First-principles data

BaY2Se3 in P-3m1, P3m1 order with 17% unlike pairs / DFT-PBEsol / volume: 26.3 Å³/atom
LaIr₂SnSb in P4/nmm, 193Ir Mössbauer effect / DFT-r2SCAN / mean isomer shift against Ir metal: -0.35 mm/s
Ba₃BeON₂ in P4/mmm / r2SCAN + SOC / valence spin splitting: 0.00 meV / valence spin splitting coefficient α: 0.00 eV Å / conduction spin splitting: 0.00 meV / conduction spin splitting coefficient α: 0.00 eV Å
NaBiS₂ (sodium bismuth sulfide) in R3m / TM / mean electron mass: 0.24 m_e
LaBi₂ in Cmce / SevenNet-l3i5 (machine-learned potential) / lowest optical phonon at the zone centre (negative if imaginary): 11.27 cm⁻¹
SrMg₅Sn₂ in Immm / DFT-r2SCAN / absorption of a small sphere in water (400 to 700 nm): 10 μm²/μm³ / absorption of a small sphere in water (700 to 1350 nm): 3.4 μm²/μm³
Sr₂MgIr in R3m / r2SCAN+rVV10 / unscreened plasma energy of free electrons: 3.62 eV / least unscreened plasma energy over polarisations: 3.52 eV / lowest plasmon: 5.80 eV / plasmonic quality −ε1/ε2 at 633 nm: 0.32 / sunlight absorbed by an opaque piece: 47 % / daylight through a 10 nm film: 41 %
Pd₅Sb₂Te₂ in C2/m / DFT-r2SCAN / mean Bader basin volume (Pd): 19.1 Å³ / mean Bader basin volume (Sb): 21.7 Å³ / mean Bader basin volume (Te): 27.6 Å³
Ba₂Zn₄Ga₃Sn in P-4m2 / DFT-r2SCAN / interband ε2 (0.5 eV): 47 / interband ε2 (0.75 eV): 29 / interband ε2 (1 eV): 20 / interband ε2 (1.25 eV): 16 / interband ε2 (1.5 eV): 18 / interband ε2 (2 eV): 18
BaNi₆Cr₆GeO₁₈ in R-3 / DFT-HSE06 / volume: 10.2 Å³/atom
LaFe₂Ga₉ in P6/mmm, neutral interstitial Ga (Gaᵢ), 24-atom host supercell / vdW-DF-C09 / density of states within about 0.4 eV of the Fermi level: 0.354 states/eV per atom
RbK₂PdF₅ in P4/mbm / DFT-r2SCAN / mean Bader charge (Rb): 0.90 e / mean Bader charge (K): 0.89 e / mean Bader charge (Pd): 1.04 e / mean Bader charge (F): -0.74 e